Rh₁₁Co₄Zn [P2/m, No. 10] by PBE => largest on-site spin moment 1.020 μB